First-principles data

We ran r2SCAN on Ir3Te8 [R-3] and found that its lowest of the three principal plasma energies is 1.49 eV, its principal plasma energy ratio ħω_p,mid/ħω_p,max is 1, its α_sol (flat surface) is 55 %, its daylight transmittance at a film thickness of 200 nm is 0.00 %, its −ε′/ε″ (555 nm) is 0.00 and its R(555 nm) is 47 %.
When Ba₃LaZr₂Ti₂N₈ [Cm, No. 8] is calculated with r²SCAN+rVV10, the lowest of the three principal plasma energies is 1.93 eV, the principal plasma energy ratio ħω_p,mid/ħω_p,max is 0.99, the α_sol (flat surface) is 76 %, the daylight transmittance at a film thickness of 10 nm is 76 %, the −ε′/ε″ (1550 nm) is 0.98 and the R(1550 nm) is 48 %.